[PET-OMat-S (machine-learned potential)] ScMoCr4 (F-43m): softest optical mode frequency at q = 0 (negative if unstable) = 176.3 1/cm
[r2SCAN] AuZn5 (P-62m), under 2.5 GPa pressure: softest optical mode frequency at q = 0 (negative if unstable) = 91.47 1/cm
[PET-OMat-S (machine-learned potential)] MnCo2Al4 (R-3m): softest optical mode frequency at q = 0 (negative if unstable) = 143.7 1/cm
[r2SCAN] ZnMoN2 (P6_3/mmc), (10-10) biaxial strain, ε = -1.5%: softest optical mode frequency at q = 0 (negative if unstable) = 81.28 1/cm
[PET-MAD-S 1.6 (machine-learned potential)] La6Te4SO (C2/m), under 4 GPa pressure: softest optical mode frequency at q = 0 (negative if unstable) = 50.61 1/cm
[PBEsol] CuCo3Pt2 (P2/m): softest optical mode frequency at q = 0 (negative if unstable) = 73.02 1/cm
[r²SCAN+D3(BJ)] PSeCl (P3m1): softest optical mode frequency at q = 0 (negative if unstable) = 89.98 1/cm
[SevenNet-0 (machine-learned potential)] La2CrMoO8 (C2), uniaxial [001] strain of +2%: softest optical mode frequency at q = 0 (negative if unstable) = 19.02 1/cm
[r2SCAN] Cs4BeAs2 (R-3m): softest optical mode frequency at q = 0 (negative if unstable) = 31.82 1/cm, average electronic part of the relative permittivity = 4.564, isotropically averaged refractive index n(λ → ∞) = 2.136
[GFN1-xTB (tight binding)] InGa4P5 (I-4): softest optical mode frequency at q = 0 (negative if unstable) = 87.74 1/cm
[PBEsol] CaZn4S4Se (R3m): softest optical mode frequency at q = 0 (negative if unstable) = 10.38 1/cm, average electronic part of the relative permittivity = 5.907, isotropically averaged refractive index n(λ → ∞) = 2.430
[r2SCAN] CuZr2 (C2/m), under 2.5 GPa pressure: softest optical mode frequency at q = 0 (negative if unstable) = 97.93 1/cm
[r2SCAN] Ga (R-3m), under 2 GPa pressure: softest optical mode frequency at q = 0 (negative if unstable) = 44.47 1/cm
[PBEsol0] ZnIn2ZrN4 (I-4), in the unit cell of ZnSc2ZrN4: softest optical mode frequency at q = 0 (negative if unstable) = 135.8 1/cm
[PET-OMat-S (machine-learned potential)] Co5Pt2Ni (R3m): softest optical mode frequency at q = 0 (negative if unstable) = 40.86 1/cm
[PBEsol] CdAl4As4Se (R3m): softest optical mode frequency at q = 0 (negative if unstable) = 35.06 1/cm, average electronic part of the relative permittivity = 9.240, isotropically averaged refractive index n(λ → ∞) = 3.040, birefringence (n_e − n_o) = 0.045